- Al4In2P3Sb3 (No. 156): r2SCAN meta-GGA cell volume (12 atoms) 318.1 Å³
- C2H6IN (No. 61): PET-OMAD-S+D3(BJ) (machine-learned potential) (remark: doubtful: it relaxed to a cell whose proportions differ from the given one's by over 8%) volume of the unit cell 852.9 Å³, number of atoms in the cell 80
- Ru4TiGe3 (No. 139): DFT (PBEsol) volume of the unit cell (Z = 2) 216.8 Å³
- Al4NiPt2Cu (No. 47): optB88-vdW unit cell volume 109.9 Å³, number of formula units Z 1
- RuMn3TiP4 (No. 63): r2SCAN+rVV10 volume of the conventional unit cell 498.6 Å³, number of atoms in the cell 36
- Sn2Ag (No. 225): MS2 unit cell volume 295.6 Å³, number of atoms in the cell 12
- SbO5As (No. 19): r2SCAN meta-GGA volume of the conventional unit cell 398.7 Å³, number of atoms in the cell 28, volume per atom 14.24 Å³
- Mo2ScSi2 (No. 127): r2SCAN meta-GGA cell volume V 152.5 Å³, number of formula units Z 2, volume per atom 15.25 Å³
- NiAs-type AlAs (P63/mmc): r2SCAN meta-GGA unit cell volume 72.29 Å³, number of atoms in the cell 4, volume per atom 18.07 Å³
- ZnAlPSe (R3m): r2SCAN meta-GGA unit-cell volume (hexagonal axes) 257.3 Å³, number of formula units Z 3
- Ni3Ti2Si4 (No. 64): r2SCAN+rVV10 volume of the unit cell 444.1 Å³, number of formula units Z 4, volume per atom 12.34 Å³
- ZrSe (P63/mmc): r2SCAN meta-GGA unit cell volume (4 atoms) 79.88 Å³, volume per atom 19.97 Å³
- rock-salt PbSe: LDA+SOC unit cell volume 220.2 Å³, number of atoms in the cell 8, volume per atom 27.53 Å³
- MgAs2 (No. 98): r2SCAN meta-GGA cell volume (12 atoms) 289.6 Å³
- Na2N (No. 139): r2SCAN+rVV10 unit cell volume 274.9 Å³, number of atoms in the cell 12
- ScSb2 (No. 140): DFT (PBEsol) conventional cell volume (Z = 4) 286.9 Å³
- Rh3Co3Nb2 (No. 47): r2SCAN meta-GGA volume of the unit cell 107.7 Å³, number of atoms in the cell 8
- thortveitite (Sc2Si2O7) (No. 12): DFT-LDA unit cell volume 246.4 Å³, number of atoms in the cell 22, volume per atom 11.20 Å³
- cherepanovite (RhAs): r2SCAN meta-GGA volume of the conventional unit cell 125.0 Å³, number of atoms in the cell 8
- Co2GaGe (Fm-3m): PET-OMat-S (machine-learned potential) cell volume V 195.5 Å³, number of formula units Z 4
- Bi2NiSm5 (No. 55): r2SCAN meta-GGA cell volume V (16 atoms) 467.2 Å³, volume per atom 29.20 Å³
- Ni2GeSi (No. 4): DFT (PBEsol) unit cell volume 95.41 Å³, number of formula units Z 2, volume per atom 11.93 Å³
- MgZn3O4 (Cm): DFT (PBE) unit cell volume (16 atoms) 197.4 Å³, volume per atom 12.34 Å³
- MnNa2Ge3O9 (No. 176): PBE+U unit cell volume 403.2 Å³, number of atoms in the cell 30